orthorhombic copper germanium selenide (-0.5% (001) biaxial strain) was studied in DFT-HSE06, where its energy relative to the unstrained cell equals 0.264 meV/atom and its mean in-plane stress, positive in tension equals -0.394 GPa.